Simulation summary

| Compound | Space group | Method | Result |
|---|---|---|---|
| CrNbO4 | Cmcm, orthorhombic | DFT (PBE) | volume of the unit cell (24 atoms) 310.4 Å³ |
| Hf5Ge3B | P63/mcm, hexagonal | r2SCAN meta-GGA | volume of the unit cell 310.3 Å³; number of formula units Z 2 |
| Al2AsSb | R-3m, rhombohedral | PET-MAD-S 1.6 (machine-learned potential) | volume of the unit cell (hexagonal axes) 250.6 Å³; number of formula units Z 3 |
| VIBr2 | C2/c | r²SCAN+rVV10 | volume of the unit cell (16 atoms) 487.7 Å³ |
| LiSn | P62 | r2SCAN meta-GGA | volume of the unit cell 286.0 Å³; number of atoms in the cell 12 |
| Fr2Cu3FeF12 | C2/m, monoclinic | r²SCAN+U | volume of the unit cell 553.7 Å³; number of formula units Z 2; volume per atom 15.38 Å³ |
| CoNiO3 | R-3, rhombohedral | PBE+U | volume of the unit cell (hexagonal axes, Z = 6) 283.5 Å³ |
| Cd2HgTe3 | Imm2, orthorhombic | r²SCAN+D3(BJ)-ATM | volume of the unit cell (12 atoms) 417.9 Å³; volume per atom 34.82 Å³ |
| Fr2CsK3Br6 | C2/m, monoclinic | r2SCAN meta-GGA | volume of the unit cell (24 atoms) 1033 Å³ |
| AcOBr | P4/nmm, tetragonal | r2SCAN meta-GGA | volume of the unit cell 141.0 Å³; number of formula units Z 2; volume per atom 23.50 Å³ |
| W5N6 | P63/mcm, hexagonal | r2SCAN meta-GGA | volume of the unit cell 231.2 Å³; number of formula units Z 2 |
| KSbBr4 | C2/m, monoclinic | HSE06+D3(BJ) | volume of the unit cell 400.0 Å³; number of atoms in the cell 12; volume per atom 33.33 Å³ |